Simulation summary

[G0W0 from r²SCAN] hexagonal Sc₂O₂S (space group P6₃/mmc), start: r²SCAN: minimum direct G0W0 band gap (r2SCAN starting point) = 4.34 eV, ΔEg (direct minus fundamental, G0W0 from r²SCAN) = 0.46 eV
[G0W0 from r²SCAN] monoclinic Bi₂(TeO₄)(TeO₃)₂ (space group C2/c): minimum direct G0W0 band gap (r2SCAN starting point) = 5.04 eV, ΔEg (direct minus fundamental, G0W0 from r²SCAN) = 0.06 eV